Simulation summary

Task: estimate the r²SCAN result for Ge2NbO6 (C2/c).
Answer: volume of the conventional unit cell 779.8 Å³ and number of formula units Z 8

Q: What does PET-OMat-S (machine-learned potential) give for 2H-silver aluminum oxide?
A: The volume of the conventional unit cell (8 atoms) is 90.90 Å³.

Task: estimate the AM05 result for BeCu$_3$O$_4$ (P$\bar{4}$3m, #215).
Answer: volume of the conventional unit cell (Z = 1) 78.82 Å³

Q: What does GGA-PBEsol give for GaAl2P3 (C222)?
A: The volume of the conventional unit cell is 488.6 Å³, the number of formula units Z is 4 and the volume per atom is 20.36 Å³.

Task: estimate the r²SCAN result for BaHfN$_2$ (P4/nmm, #129).
Answer: volume of the conventional unit cell (Z = 2) 143.3 Å³

Q: What does r2SCAN+rVV10 give for sodium chlorate (P2$_1$3, #198)?
A: The volume of the conventional unit cell is 271.8 Å³ and the number of atoms in the cell is 20.

Q: What does optB88-vdW give for WMoO6 (P4/mmm)?
A: The volume of the conventional unit cell is 110.8 Å³, the number of formula units Z is 1 and the volume per atom is 13.85 Å³.

Task: estimate the HSE result for ordered Na$_{1.5}$Li$_{0.5}$O (P$\bar{4}$m2, #115).
Answer: volume of the conventional unit cell 75.88 Å³, number of atoms in the cell 6 and volume per atom 12.65 Å³

Task: estimate the PET-MAD-S 1.6 (machine-learned potential) result for Pb$_6$Se$_2$STe$_3$ (Cm, #8).
Answer: volume of the conventional unit cell 763.5 Å³, number of formula units Z 2 and volume per atom 31.81 Å³

Q: What does r²SCAN give for ZnSc3N2 (P63/mmc)?
A: The volume of the conventional unit cell is 171.6 Å³ and the number of atoms in the cell is 12.

Q: What does r²SCAN give for Mg5Cr7O16 (Cmm2)?
A: The volume of the conventional unit cell is 1157 Å³ and the number of formula units Z is 4.

Task: estimate the r²SCAN result for Ir4Sn7Pb (P-43m).
Answer: volume of the conventional unit cell (12 atoms) 262.5 Å³ and volume per atom 21.88 Å³

Q: What does MACE-MPA-0 (machine-learned potential) give for Nb$_4$CN$_3$ (Cm, #8)?
A: The volume of the conventional unit cell (Z = 4) is 354.8 Å³.

Task: estimate the GGA-PBE result for HfSnO$_4$ (P$\bar{4}$m2, #115).
Answer: volume of the conventional unit cell (6 atoms) 70.40 Å³

Q: What does r2SCAN+rVV10 give for NaTe (Pbam, #55)?
A: The volume of the conventional unit cell (8 atoms) is 225.7 Å³ and the volume per atom is 28.21 Å³.

Task: estimate the MACE-MPA-0 (machine-learned potential) result for Co$_3$Pt$_6$Cu$_2$Ni (C2/m, #12).
Answer: volume of the conventional unit cell 331.7 Å³ and number of formula units Z 2